Computed values

WC gives zinc-blende SnGe a cell volume of 228.5 Å³ and a number of formula units Z of 4.
r²SCAN predicts that AuSn (space group No. 70) has a cell volume (32 atoms) of 717.8 Å³.
r2SCAN+rVV10 gives HgCd₂Se₃ (space group No. 9) a cell volume of 686.2 Å³, a number of formula units Z of 4 and a volume per atom of 28.59 Å³.
MACE-MPA-0 (machine-learned potential) predicts that Ti₂Bi₅Se₁₂ (space group No. 12) has a cell volume (38 atoms) of 1077 Å³ and a volume per atom of 28.35 Å³.
r²SCAN gives LiPd2Be15 (space group P-6m2) a cell volume (18 atoms) of 163.6 Å³.
GGA-PBEsol gives Na₅AgTe₃ (space group No. 189) a cell volume of 290.7 Å³, a number of formula units Z of 1 and a volume per atom of 32.30 Å³.
GGA-PBEsol gives lithium aluminum telluride (space group No. 140) a cell volume (Z = 4) of 412.6 Å³.
HSE06 predicts that KCl2F (space group P-6m2) has a cell volume (Z = 1) of 119.1 Å³.